Calculated properties

Crystal	Symmetry	Case	Method	Remark	Result
ordered Ga₀.₇₅Al₀.₂₅Se	P6₃mc, No. 186	at 300 K	r2SCAN+rVV10	-	frequency below which heat is carried in 100 nm grains (50%) 70 cm-1; frequency below which heat is carried in 100 nm grains (90%) 113 cm-1
film of cubic RuAl(111) on 1T'-MoTe₂(001)	-	-	r2SCAN+rVV10	-	work of separation 2.04 J/m²; shortest distance across 2.59 Å; contact potential -0.35 eV
Mn₂ZrWO₈	Cmmm, No. 65	-	HSE06	-	calculated least direct gap 2.64 eV; calculated band gap with spin-orbit coupling 2.64 eV
MgScCu₂	Fm-3m, No. 225	(1 1 0) slab, 4.5 Å film	r2SCAN	-	density of states within about 0.2 eV of the Fermi level 1.008 states/eV per atom
ZnCuSi2O6	R3	-	MACE-MPA-0 (machine-learned potential)	-	energy of formation -2.05 eV/atom
SrSnO₃	P2₁/m, No. 11	-	r2SCAN	-	energy of formation -2.33 eV/atom
AuMnO₂	C2/m, No. 12	on the lattice of AgMnO2	r2SCAN	-	lowest optical phonon at the zone centre (negative if imaginary) 99.55 cm⁻¹
Sc₂Se₃	C2/m, No. 12	-	r2SCAN	-	lowest optical phonon at the zone centre (negative if imaginary) 97.49 cm⁻¹; mean lattice thermal conductivity at 300 K 4.374 W/(m K); mean lattice thermal conductivity at 300 K with a single isotope of each element 4.445 W/(m K)
MnSc₂TiO₆	P2₁/c, No. 14	-	r2SCAN+U	-	elastic constant (C44) 83.4 GPa; elastic constant (C55) 84.7 GPa; elastic constant (C66) 66.3 GPa; elastic constant (C15) -20.7 GPa; elastic constant (C25) -12.9 GPa; elastic constant (C35) -4.3 GPa
Cr₂ZrS₄	C2/m, No. 12	-	r2SCAN	-	calculated band gap 0.00 eV
Ta2Ni9Zn	P4/mmm	-	r2SCAN	-	permittivity at 633 nm (ε1) 4.8; permittivity at 633 nm (ε2) 35
Cr₂SeSCl₂	Pmm2, No. 25	-	r2SCAN+rVV10	-	energy above hull 24 meV/atom; cohesive energy 3.87 eV/atom; density 3.83 g/cm³
SrGeTeO₆	P312, No. 149	vacant O site (Va(O))	HSE06	further charges may be stable	transition level above valence band (+2/+1) 2.22 eV; transition level below conduction band (+2/+1) 2.91 eV; transition level above valence band (+1/0) 2.44 eV; transition level below conduction band (+1/0) 2.69 eV
InPuF₆	Fm-3m, No. 225	-	r2SCAN	-	electron density of states mass 7.6 m_e; effective density of conduction states at 300 K 5.2e+20 per cm³; distance to the next conduction band of its spin 0.05 eV; distance to the conduction bottom of the other spin 0.61 eV; hole density of states mass 35 m_e; effective density of valence states at 300 K 5.3e+21 per cm³
Mg₃Rh₅B₂	P4/mbm, No. 127	-	r2SCAN	-	resistivity times mean free path along worst axis 24.5 ×10⁻¹⁶ Ω m²
Ba₂InSe₄	P2₁/m, No. 11	-	r2SCAN+rVV10	-	volume 31.1 Å³/atom
Fm-3m DyH2(111) on Fm-3m Al(111), fit 2	-	-	r2SCAN+rVV10	-	work of separation 1.53 J/m²; shortest distance across 2.45 Å; contact potential -1.22 eV
PdAgBr₆	C2/m, No. 12	-	optB88-vdW	-	volume 27.2 Å³/atom
ZrMn₂	R-3m, No. 166	-	r2SCAN	-	field gradient Vzz (Zr) -2.93 ×10²¹ V/m²; field gradient's asymmetry (Zr) 0.00; quadrupole coupling size (Zr) 12.5 MHz; highest NQR line (Zr) 3.74 MHz
ordered Zr₀.₅Ti₀.₅Si₂	Amm2, No. 38	-	r2SCAN	-	unscreened plasma energy of free electrons 2.85 eV; least unscreened plasma energy over polarisations 2.00 eV; lowest plasmon 18.65 eV; sunlight absorbed by an opaque piece 46 %; daylight through a 10 nm film 18 %; width of hyperbolic range 0.00 eV
ZrSe₅	Cmcm, No. 63	-	HSE06 + SOC	-	undoped Seebeck coefficient (a, 300 K) -74 μV/K; undoped Seebeck coefficient (a, 600 K) -58 μV/K; undoped Seebeck coefficient (a, 900 K) -59 μV/K; undoped Seebeck coefficient (b, 300 K) 61 μV/K; undoped Seebeck coefficient (b, 600 K) 58 μV/K; undoped Seebeck coefficient (b, 900 K) 62 μV/K
NiPd5	Cmmm	-	r2SCAN	-	volume 14.3 Å³/atom
ScTiRuFe	F-43m, No. 216	-	AM05	-	energy of formation -0.39 eV/atom
Y₂CoGe₄	Amm2, No. 38	-	r2SCAN	-	interband ε2 (0.5 eV) 32; interband ε2 (0.75 eV) 31; interband ε2 (1 eV) 26; interband ε2 (1.25 eV) 20; interband ε2 (1.5 eV) 14; interband ε2 (2 eV) 19